Simulation summary

Compound & Symmetry & Functional & Result \\
\hline
DyFeBr & R-3m & DFT (r2SCAN) & volume of the unit cell (hexagonal axes) 437.8 Å³; number of atoms in the cell 18 \\
monoclinic La$_{2}$Pd$_{2}$In$_{3}$ & C2/m, #12 & DFT (r2SCAN) & unit cell volume (Z = 2) 337.5 Å³ \\
tetragonal ZrAu$_{5}$Ag$_{2}$ & I4/mmm, #139 & DFT (PBEsol) & unit cell volume (Z = 2) 278.0 Å³ \\
orthorhombic Ba$_{6}$PdAg$_{5}$ & Cmmm, #65 & DFT (r2SCAN) & unit cell volume 791.8 Å³; number of formula units Z 2 \\
cubic Fe (iron) & Fm$\bar{3}$m, #225 & MEAM (force field) & unit cell volume (4 atoms) 47.09 Å³ \\
Ba2CaSe3 & P-3m1 & SevenNet-0+D3(BJ) (machine-learned potential) & cell volume V 192.2 Å³; number of atoms in the cell 6 \\
monoclinic Cs$_{3}$NiO$_{2}$(O$_{2}$)$_{2}$ & C2/c, #15 & r2SCAN+U & cell volume (Z = 4) 921.6 Å³ \\
triclinic Y$_{4}$NiMn$_{3}$O$_{12}$ & P$\bar{1}$, #2 & r2SCAN+U & cell volume (Z = 1) 221.8 Å³ \\
orthorhombic La$_{2}$InSe & Cmcm, #63 & r2SCAN+rVV10 & unit cell volume (16 atoms) 488.0 Å³ \\
orthorhombic PbHfO$_{3}$ (lead hafnate) & Amm2, #38 & MACE-MPA-0 (machine-learned potential) & volume of the unit cell 146.2 Å³; number of formula units Z 2; volume per atom 14.62 Å³ \\
orthorhombic ScTa$_{3}$Nb$_{5}$ & Imm2, #44 & hybrid DFT (HSE06) & cell volume V (Z = 2) 334.1 Å³; volume per atom 18.56 Å³ \\
hexagonal Co$_{3}$Ir & P$\bar{6}$m2, #187 & DFT (r2SCAN) & cell volume V (4 atoms) 47.72 Å³ \\
ZB indium arsenide & - & DFT (PBEsol) & unit cell volume (Z = 4) 226.0 Å³ \\
orthorhombic Zn$_{4}$S$_{3}$Se & Amm2, #38 & Stillinger-Weber (force field) & volume of the conventional unit cell 332.2 Å³; number of formula units Z 2 \\
tetragonal K$_{2}$Ca$_{2}$SbAs & P4mm, #99 & MACE-MPA-0+D3(BJ) (machine-learned potential) & unit cell volume 203.3 Å³; number of atoms in the cell 6 \\
Mn4GaSn3 & R3 & SevenNet-l3i5 (machine-learned potential) & conventional cell volume (hexagonal axes, 24 atoms) 426.6 Å³ \\